When CaPdSn4 in Cmmm is calculated with DFT-r2SCAN, the electric field gradient (EFG) V_zz at calcium nuclei is -0.36 ×10²¹ V/m², the η_Q(Ca) is 0.63, the magnitude of the Ca quadrupole coupling constant is 0.356 MHz, the highest ν_NQR(Ca) is 0.073 MHz, the electric field gradient (EFG) V_zz at palladium nuclei is 2.58 ×10²¹ V/m² and the η_Q(Pd) is 0.01.

When TlAuCl2F2 in C2/c is calculated with r²SCAN+rVV10, the electric field gradient (EFG) V_zz at thallium nuclei is -5.71 ×10²¹ V/m², the electric field gradient (EFG) V_zz at chlorine nuclei is 26.6 ×10²¹ V/m², the η_Q(Cl) is 0.08, the magnitude of the Cl quadrupole coupling constant is 52.5 MHz and the highest ν_NQR(Cl) is 26.3 MHz.

We ran DFT-r2SCAN on La4Al3Si in Pmm2 and found that its electric field gradient (EFG) V_zz at silicon nuclei is 1.36 ×10²¹ V/m² and its η_Q(Si) is 0.76.

When Hf2NbN3 in C2/m is calculated with DFT-r2SCAN, the electric field gradient (EFG) V_zz at niobium nuclei is -0.62 ×10²¹ V/m², the η_Q(Nb) is 0.64, the magnitude of the Nb quadrupole coupling constant is 4.83 MHz and the highest ν_NQR(Nb) is 0.778 MHz.

We ran r²SCAN+rVV10 on KHC5O4S2 in P21/c and found that its electric field gradient (EFG) V_zz at potassium nuclei is 1.98 ×10²¹ V/m², its η_Q(K) is 0.06, its magnitude of the K quadrupole coupling constant is 2.89 MHz, its highest ν_NQR(K) is 1.45 MHz, its electric field gradient (EFG) V_zz at hydrogen nuclei is 0.91 ×10²¹ V/m² and its η_Q(H) is 0.47.

When Ba2CoCuN in P4/mmm is calculated with DFT-r2SCAN, the electric field gradient (EFG) V_zz at barium nuclei is -25.3 ×10²¹ V/m², the η_Q(Ba) is 0.58, the magnitude of the Ba quadrupole coupling constant is 145 MHz, the highest ν_NQR(Ba) is 76.2 MHz, the electric field gradient (EFG) V_zz at cobalt nuclei is -1.05 ×10²¹ V/m² and the η_Q(Co) is 0.00.

When InGa5I6 in C2/m is calculated with r²SCAN+rVV10, the electric field gradient (EFG) V_zz at indium nuclei is -0.69 ×10²¹ V/m², the η_Q(In) is 0.17, the magnitude of the In quadrupole coupling constant is 12.8 MHz and the highest ν_NQR(In) is 2.13 MHz.

When LiYBe2H8 in P-3m1 is calculated with DFT-r2SCAN, the electric field gradient (EFG) V_zz at lithium nuclei is -0.067 ×10²¹ V/m², the η_Q(Li) is 0.00, the magnitude of the Li quadrupole coupling constant is 0.065 MHz, the highest ν_NQR(Li) is 0.032 MHz, the electric field gradient (EFG) V_zz at yttrium nuclei is -8.89 ×10²¹ V/m² and the η_Q(Y) is 0.00.

We ran DFT-r2SCAN on Sr3O2(PO4) in Cmc2_1 and found that its electric field gradient (EFG) V_zz at phosphorus nuclei is -0.53 ×10²¹ V/m² and its η_Q(P) is 0.49.

We ran DFT-r2SCAN on Ni15GaSi4 in P4/mmm and found that its electric field gradient (EFG) V_zz at gallium nuclei is 0.64 ×10²¹ V/m², its η_Q(Ga) is 0.00, its magnitude of the Ga quadrupole coupling constant is 2.66 MHz and its highest ν_NQR(Ga) is 1.33 MHz.

When HfTa5Mn4 in P4/mmm is calculated with DFT-r2SCAN, the electric field gradient (EFG) V_zz at hafnium nuclei is 1.26 ×10²¹ V/m², the η_Q(Hf) is 0.00, the magnitude of the Hf quadrupole coupling constant is 103 MHz and the highest ν_NQR(Hf) is 22.0 MHz.

When Cs3CaSn2Br9 in P-3m1 is calculated with r²SCAN+rVV10, the electric field gradient (EFG) V_zz at calcium nuclei is 0.023 ×10²¹ V/m², the η_Q(Ca) is 0.00, the magnitude of the Ca quadrupole coupling constant is 0.023 MHz, the highest ν_NQR(Ca) is 0.005 MHz, the electric field gradient (EFG) V_zz at tin nuclei is 0.052 ×10²¹ V/m² and the η_Q(Sn) is 0.00.

We ran DFT-r2SCAN on WRuB in C2/m and found that its electric field gradient (EFG) V_zz at tungsten nuclei is -10.1 ×10²¹ V/m², its η_Q(W) is 0.70, its electric field gradient (EFG) V_zz at ruthenium nuclei is 5.01 ×10²¹ V/m², its η_Q(Ru) is 0.90, its magnitude of the Ru quadrupole coupling constant is 55.7 MHz and its highest ν_NQR(Ru) is 15.0 MHz.

We ran r²SCAN+U on CaPuO2Br in P2_1/m and found that its electric field gradient (EFG) V_zz at calcium nuclei is 5.01 ×10²¹ V/m², its η_Q(Ca) is 0.29, its magnitude of the Ca quadrupole coupling constant is 4.94 MHz, its highest ν_NQR(Ca) is 1.05 MHz, its electric field gradient (EFG) V_zz at bromine nuclei is 3.41 ×10²¹ V/m² and its η_Q(Br) is 0.40.

When VFeNi6 in P4/mmm is calculated with DFT-r2SCAN, the electric field gradient (EFG) V_zz at vanadium nuclei is 0.73 ×10²¹ V/m², the η_Q(V) is 0.00, the magnitude of the V quadrupole coupling constant is 0.916 MHz, the highest ν_NQR(V) is 0.196 MHz, the electric field gradient (EFG) V_zz at iron nuclei is 0.20 ×10²¹ V/m² and the η_Q(Fe) is 0.00.

We ran DFT-r2SCAN on KCa2NpO6 in R3 and found that its electric field gradient (EFG) V_zz at potassium nuclei is 2.17 ×10²¹ V/m², its η_Q(K) is 0.00, its magnitude of the K quadrupole coupling constant is 3.16 MHz, its highest ν_NQR(K) is 1.58 MHz, its electric field gradient (EFG) V_zz at neptunium nuclei is 9.40 ×10²¹ V/m² and its η_Q(Np) is 0.00.

We ran r²SCAN+rVV10 on Y5Te2 in C2/c and found that its electric field gradient (EFG) V_zz at tellurium nuclei is 5.14 ×10²¹ V/m² and its η_Q(Te) is 0.91.

When TlCeCuSe3 in Cmcm is calculated with r²SCAN+rVV10, the electric field gradient (EFG) V_zz at thallium nuclei is 3.42 ×10²¹ V/m², the η_Q(Tl) is 0.25, the electric field gradient (EFG) V_zz at copper nuclei is -0.31 ×10²¹ V/m², the η_Q(Cu) is 0.79, the magnitude of the Cu quadrupole coupling constant is 1.65 MHz and the highest ν_NQR(Cu) is 0.909 MHz.

When Tl2CdSnS4 in I-42m is calculated with r²SCAN+rVV10, the electric field gradient (EFG) V_zz at sulfur nuclei is 11.0 ×10²¹ V/m², the η_Q(S) is 0.51, the magnitude of the S quadrupole coupling constant is 18.4 MHz and the highest ν_NQR(S) is 9.60 MHz.

When Ag2GaAl6 in Immm is calculated with DFT-r2SCAN, the electric field gradient (EFG) V_zz at silver nuclei is -0.86 ×10²¹ V/m², the η_Q(Ag) is 0.53, the electric field gradient (EFG) V_zz at gallium nuclei is 2.32 ×10²¹ V/m², the η_Q(Ga) is 0.17, the magnitude of the Ga quadrupole coupling constant is 9.58 MHz and the highest ν_NQR(Ga) is 4.82 MHz.

We ran DFT-r2SCAN on TaO2 in Pbca and found that its electric field gradient (EFG) V_zz at tantalum nuclei is -12.2 ×10²¹ V/m², its η_Q(Ta) is 0.56, its magnitude of the Ta quadrupole coupling constant is 931 MHz and its highest ν_NQR(Ta) is 193 MHz.

We ran DFT-r2SCAN on LiAgCu2O2 in Ibam and found that its electric field gradient (EFG) V_zz at copper nuclei is -7.73 ×10²¹ V/m², its η_Q(Cu) is 0.35, its magnitude of the Cu quadrupole coupling constant is 41.1 MHz, its highest ν_NQR(Cu) is 21.0 MHz, its electric field gradient (EFG) V_zz at oxygen nuclei is -0.92 ×10²¹ V/m² and its η_Q(O) is 0.44.

When LaFe2SiN in Cmcm is calculated with DFT-r2SCAN, the electric field gradient (EFG) V_zz at lanthanum nuclei is 5.20 ×10²¹ V/m², the η_Q(La) is 0.96, the magnitude of the La quadrupole coupling constant is 25.9 MHz, the highest ν_NQR(La) is 5.00 MHz and the electric field gradient (EFG) V_zz at iron nuclei is -2.03 ×10²¹ V/m².

We ran DFT-r2SCAN on PtAu(SO4)2 in C2/m and found that its electric field gradient (EFG) V_zz at sulfur nuclei is -1.45 ×10²¹ V/m², its η_Q(S) is 0.87, its magnitude of the S quadrupole coupling constant is 2.43 MHz and its highest ν_NQR(S) is 1.36 MHz.

When AcCoTcO6 in P312 is calculated with r²SCAN+U, the electric field gradient (EFG) V_zz at cobalt nuclei is 1.74 ×10²¹ V/m², the η_Q(Co) is 0.17, the magnitude of the Co quadrupole coupling constant is 17.7 MHz, the highest ν_NQR(Co) is 3.78 MHz, the electric field gradient (EFG) V_zz at actinium nuclei is -10.3 ×10²¹ V/m² and the η_Q(Ac) is 0.01.

When Nb3I7Cl in P3m1 is calculated with r²SCAN+rVV10, the electric field gradient (EFG) V_zz at niobium nuclei is -2.66 ×10²¹ V/m², the η_Q(Nb) is 0.67, the magnitude of the Nb quadrupole coupling constant is 20.6 MHz, the highest ν_NQR(Nb) is 3.31 MHz, the electric field gradient (EFG) V_zz at chlorine nuclei is 0.61 ×10²¹ V/m² and the η_Q(Cl) is 0.00.

We ran DFT-r2SCAN on Gd3RuO7 in Cmcm and found that its electric field gradient (EFG) V_zz at ruthenium nuclei is 6.88 ×10²¹ V/m², its η_Q(Ru) is 0.03, its magnitude of the Ru quadrupole coupling constant is 76.5 MHz and its highest ν_NQR(Ru) is 22.9 MHz.

We ran DFT-r2SCAN on BaAu11Ga in C2/m and found that its electric field gradient (EFG) V_zz at barium nuclei is -1.84 ×10²¹ V/m², its η_Q(Ba) is 0.85, its magnitude of the Ba quadrupole coupling constant is 10.5 MHz, its highest ν_NQR(Ba) is 5.85 MHz, its electric field gradient (EFG) V_zz at gallium nuclei is -10.1 ×10²¹ V/m² and its η_Q(Ga) is 0.17.

When MgVTeO6 in P-31c is calculated with DFT-r2SCAN, the electric field gradient (EFG) V_zz at magnesium nuclei is 0.92 ×10²¹ V/m², the η_Q(Mg) is 0.59, the magnitude of the Mg quadrupole coupling constant is 4.41 MHz, the highest ν_NQR(Mg) is 1.25 MHz, the electric field gradient (EFG) V_zz at vanadium nuclei is 5.97 ×10²¹ V/m² and the η_Q(V) is 0.18.

We ran r²SCAN+U on RbCr3O8 in C2/m and found that its electric field gradient (EFG) V_zz at rubidium nuclei is -4.66 ×10²¹ V/m², its η_Q(Rb) is 0.16, its magnitude of the Rb quadrupole coupling constant is 15.0 MHz and its highest ν_NQR(Rb) is 7.55 MHz.

We ran DFT-r2SCAN on BaRhAuP in P4/nmm and found that its electric field gradient (EFG) V_zz at barium nuclei is -14.7 ×10²¹ V/m², its η_Q(Ba) is 0.00, its magnitude of the Ba quadrupole coupling constant is 84.1 MHz, its highest ν_NQR(Ba) is 42.0 MHz and its η_Q(Rh) is 0.00.

When La2Ir3AlSi4 in P-4m2 is calculated with DFT-r2SCAN, the electric field gradient (EFG) V_zz at lanthanum nuclei is 5.98 ×10²¹ V/m², the η_Q(La) is 0.59, the magnitude of the La quadrupole coupling constant is 29.8 MHz, the highest ν_NQR(La) is 6.15 MHz, the electric field gradient (EFG) V_zz at aluminum nuclei is -1.55 ×10²¹ V/m² and the η_Q(Al) is 0.00.